Simulation summary

HSE06 predicts that V3O2F5 [Immm] has a computed minimum vertical gap between the valence and conduction bands of 2.52 eV.
r2SCAN gives Sc4GaSnN2 [P-6m2] an unscreened Drude plasma energy of 3.90 eV, a lowest of the three principal unscreened plasma energies of 1.68 eV, an energy of the lowest plasmon mode of 13.40 eV, a localised surface plasmon Q factor (−ε1/ε2) for 633 nm light of 0.08, an opaque-surface solar absorptance α_sol of 46 % and a visible light transmittance of a 10 nm film of 35 %.
r2SCAN predicts that Sr2HoNbO6 [P21/c] has a nearest-neighbour Nb–O distance of 2.00 Å, a nearest-neighbour Ho–O distance of 2.23 Å and a nearest-neighbour Sr–O distance of 2.51 Å.
HSE06+SOC gives the SiGe (43.75% Ge)/Si heterojunction, (001) orientation, at the in-plane lattice constant of Si0.75Ge0.25 a conduction band offset Ec(Si) − Ec(Si0.5625Ge0.4375) of -0.307 eV, a valence band offset Ev(Si0.5625Ge0.4375) − Ev(Si) of 0.333 eV, a computed band gap of Si0.5625Ge0.4375 of 0.936 eV and a computed band gap of Si of 0.961 eV.
r2SCAN+SOC predicts that holes in SrMg2As2 [P-3m1] has a maximum PF/τ at 600 K with a Seebeck coefficient of at least 100 μV/K in magnitude of 22 ×10¹⁰ W/(m K² s).
r2SCAN+rVV10 predicts that amorphous La61Al39 oxynitride with 5% N (remark: a learned potential made the glass) has a harmonic specific heat at 500 K of 0.465 kJ/(kg K) and a harmonic specific heat at 600 K of 0.480 kJ/(kg K).
r2SCAN+rVV10 predicts that Ba2GdGaS5 [P-1] has a density of states effective mass for electrons of 0.69 m₀, a Nc at 300 K of 1.4e+19 cm⁻³, a separation between the lowest conduction band and the next one of the same spin of 0.56 eV, an effective hole mass of 1.0 m₀, a valence-band density-of-states effective mass of 1.4 m₀ and a 300 K effective density of valence-band states NV of 4.2e+19 cm⁻³.
r2SCAN predicts that Ba2AlSn3 [Cm] has a density of states at the Fermi level with spin-orbit coupling of 0.44 per eV per atom.